tetragonal BaLa2Hg3 (space group P4/mmm) was studied in DFT-PBEsol, where its conventional cell volume (Z = 1) equals 181.1 Å³.
rhombohedral Cd2AsI (space group R3m) was studied in DFT (r2SCAN), where its conventional cell volume (hexagonal axes) equals 408.8 Å³, its number of formula units Z equals 3 and its volume per atom equals 34.07 Å³.
Within DFT-PBEsol, Sc3In2N5 (space group I4/mmm) is found to have a conventional cell volume of 235.8 Å³ and a number of formula units Z of 2.
Within r2SCAN+rVV10, monoclinic TiNb2TaC4 (space group P2/m) is found to have a conventional cell volume (8 atoms) of 87.19 Å³ and a volume per atom of 10.90 Å³.
hexagonal Ti2TaS5 (space group P63/mmc) was studied in r2SCAN+rVV10, where its conventional cell volume equals 299.8 Å³ and its number of formula units Z equals 2.
Within DFT (r2SCAN), cubic TiSiO4 (space group F-43m) is found to have a conventional cell volume of 491.5 Å³, a number of formula units Z of 4 and a volume per atom of 20.48 Å³.
Within DFT (r2SCAN), rhombohedral Sc2In2S (space group R-3m) is found to have a conventional cell volume (hexagonal axes, 15 atoms) of 338.7 Å³.
Within r2SCAN+D3(BJ), monoclinic Tl2TeS4 (space group C2/m) is found to have a conventional cell volume (14 atoms) of 372.2 Å³.
CsIn3Br4 (space group Cmmm) was studied in rev-vdW-DF2, where its conventional cell volume equals 631.5 Å³ and its number of formula units Z equals 2.
trigonal InGaNAs (space group P3m1) was studied in DFT-PBEsol, where its conventional cell volume (4 atoms) equals 74.77 Å³ and its volume per atom equals 18.69 Å³.
Within DFT (r2SCAN), cubic YScCdAg (space group F-43m) is found to have a conventional cell volume of 367.7 Å³ and a number of formula units Z of 4.
BaMoO4 (space group Cmcm) was studied in DFT (r2SCAN), where its conventional cell volume equals 457.8 Å³ and its number of atoms in the cell equals 24.
Within DFT (r2SCAN), hexagonal HfCuAl (space group P-62m) is found to have a conventional cell volume (Z = 3) of 144.5 Å³ and a volume per atom of 16.05 Å³.
Within DFT (r2SCAN), monoclinic LiCaLaTeO6 (space group Pc) is found to have a conventional cell volume of 245.6 Å³ and a number of atoms in the cell of 20.
Within DFT (r2SCAN), hexagonal YHf (space group P-6m2) is found to have a conventional cell volume of 53.36 Å³, a number of atoms in the cell of 2 and a volume per atom of 26.68 Å³.
Within MACE-MPA-0 (machine-learned potential), cubic HGaO2 (space group P213) is found to have a conventional cell volume of 123.9 Å³ and a number of formula units Z of 4.
Within r2SCAN+rVV10, monoclinic NaSr2InAs2Te (space group C2/m) is found to have a conventional cell volume of 828.0 Å³ and a number of formula units Z of 4.
Within DFT-PBEsol, tetragonal Ca2PoTe (space group P4/mmm) is found to have a conventional cell volume of 129.5 Å³ and a number of atoms in the cell of 4.
Within SevenNet-0 (machine-learned potential), hexagonal Y2AlBN4 (space group P-6m2) is found to have a conventional cell volume of 111.9 Å³ and a number of atoms in the cell of 8.
cubic Zr3Sn (space group Fm-3m) was studied in DFT-PBEsol, where its conventional cell volume (Z = 4) equals 341.7 Å³.
Within r2SCAN+rVV10, orthorhombic Ca3PtN4 (space group Immm) is found to have a conventional cell volume of 206.7 Å³ and a number of formula units Z of 2.
hexagonal BaPdO3 (space group P63/mmc) was studied in SCAN, where its conventional cell volume (Z = 2) equals 147.4 Å³.
Within r2SCAN+U, tetragonal Al2WO6 (space group P42/mnm) is found to have a conventional cell volume (18 atoms) of 173.2 Å³.
tetragonal Sr2HfZrO6 (space group P4/mmm) was studied in PET-MAD-S 1.6 (machine-learned potential), where its conventional cell volume equals 140.8 Å³ and its number of atoms in the cell equals 10.
Within MACE-MPA-0+D3(BJ) (machine-learned potential), Ba2TiZrO6 (space group P4/mmm) is found to have a conventional cell volume (10 atoms) of 139.8 Å³ and a volume per atom of 13.98 Å³.
Rh was studied in DFT (LDA), where its conventional cell volume equals 53.03 Å³, its number of atoms in the cell equals 4 and its volume per atom equals 13.26 Å³.
orthorhombic BaTiO3 was studied in AM05, where its conventional cell volume (Z = 2) equals 128.8 Å³.
Within DFT (r2SCAN), Sm2Zn17 (space group R-3m) is found to have a conventional cell volume (hexagonal axes, 57 atoms) of 893.2 Å³.
Heusler Co2TiGe was studied in DFT (r2SCAN), where its conventional cell volume equals 195.4 Å³, its number of formula units Z equals 4 and its volume per atom equals 12.21 Å³.
Within PBE0, hcp Cd is found to have a conventional cell volume (2 atoms) of 43.90 Å³.
Cs2PdSb2 (space group Cmcm) was studied in r2SCAN+rVV10, where its conventional cell volume (Z = 4) equals 739.8 Å³.
Bi4O5S (space group C2/c) was studied in r2SCAN+rVV10, where its conventional cell volume (40 atoms) equals 729.2 Å³.